Computed values

DFT (r2SCAN) run on YMgPt2Ga2 (No. 164) (remark: metallic, and in good metals electrons carry most of the heat) finished: bulk-to-shear modulus ratio = 2.94, compressional wave velocity = 4.09 km s⁻¹, transverse speed of sound = 1.98 km s⁻¹, mean acoustic wave velocity = 2.23 km s⁻¹, Debye temperature (Θ_D) = 252 K, lower limit of lattice thermal conductivity = 0.65 W/m·K
r2SCAN+rVV10 and r2SCAN run on BaSr2Te3 (P-3m1) finished: electron Fröhlich coupling constant = 1.52, binding energy of the electron polaron = 30 meV, polaron-renormalized electron effective mass = 0.50 m_0, hole Fröhlich parameter α_h = 1.72, binding energy of the hole polaron = 34 meV, polaronic hole mass = 0.74 m_0
DFT (r2SCAN) run on Rh2O3(II)-type Ga2O3 finished: single-crystal elastic constant C11 = 336 GPa, single-crystal elastic constant C12 = 180 GPa, single-crystal elastic constant C13 = 177 GPa, single-crystal elastic constant C22 = 423 GPa, single-crystal elastic constant C23 = 125 GPa, single-crystal elastic constant C33 = 396 GPa
DFT (r2SCAN) run on MgPd2Au2 (No. 12) finished: unscreened Drude plasma energy = 5.47 eV, lowest unscreened intraband plasma energy over electric-field directions = 4.76 eV, plasmonic quality factor −ε_1/ε_2 at 633 nm = 0.42, solar absorptivity of the opaque material = 34 %, daylight transmittance of a 10 nm film = 30 %, energy width ΔE of the hyperbolic window = 0.00 eV
r2SCAN with HSE06 band edges run on La2Ag2O2TeSe (No. 99), V_Se center finished: zero-phonon line for electron capture in charge state +1 = 1.71 eV, relaxation energy E_rel (electron capture, initial charge +1) = 0.40 eV, average phonon energy for electron capture in charge state +1 = 15 meV, Huang–Rhys factor (lower bound) for electron capture in the +1 charge state = 27.4, classical energy barrier to non-radiative electron capture by the defect in charge state +1 = 1.08 eV, peak photon energy emitted if electron capture by the +1 charge state is radiative = 1.31 eV
r2SCAN+U run on Na2BaMnF6 (No. 146) finished: E(VB) − E(VB−1) in the spin channel of the valence-band maximum = 0.00 eV, E_VBM − E_VBM(opposite spin) = 2.60 eV
hybrid DFT (HSE06) run on C20H10O4 (No. 2) finished: calculated E_gap = 2.66 eV
DFT (r2SCAN) run on YIrSn2 (No. 63) finished: mean imaginary dielectric constant ε₂ due to interband transitions at wavelengths of 800 to 2500 nm = 23
DFT (r2SCAN) run on NaSr3OsO6 (R-3c) finished: electron occupation of the 5d subshell per osmium atom = 5.3, centroid of the occupied Os 5d PDOS (E_VBM = 0) = -4.22 eV, electron occupation of the 2p subshell per oxygen atom = 5.2, centroid of the occupied O 2p PDOS (E_VBM = 0) = -3.02 eV
r2SCAN with HSE06 band edges run on Ca(SCN)2 (No. 15), V_Ca center, in equilibrium with the phases into which the crystal would decompose finished: formation energy E_f of the defect with charge 0 for a Fermi level at the top of the valence band = 3.61 eV, formation energy E_f of the defect with charge -1 for a Fermi level at the top of the valence band = 3.85 eV, formation energy E_f of the defect with charge -2 for a Fermi level at the top of the valence band = 5.58 eV
DFT (r2SCAN) run on Cs2ZnOs(CN)6 (Fm-3m) finished: shear modulus μ = 10.1 GPa, modulus of elasticity = 28.9 GPa, Poisson's ratio = 0.43, theoretical density = 3.76 g/cc, inverse volume compressibility = 64.2 GPa, elastic anisotropy index Aᵁ = 7.1
r2SCAN+rVV10 run on PtCr2Te6 (No. 162) finished: DOS at the Fermi level = 0.44 per eV per atom